We ran Boltzmann equation in r2SCAN on LiBeAs in P4/nmm and found that its share of the lattice thermal conductivity that is tunnelling between modes at 300 K by the Boltzmann equation in r2SCAN is 2 %, its mean lattice thermal conductivity in r2SCAN at 300 K is 8.19 W/(m K), its ratio of the best direction's lattice thermal conductivity to the worst's at 300 K by the Boltzmann equation in r2SCAN is 2.15, its lattice thermal conductivity in its worst direction at 300 K by the Boltzmann equation in r2SCAN is 4.63 W/(m K) and its mean width of the phonons, as a share of their frequency, at 300 K by the Boltzmann equation in r2SCAN is 3.0 %.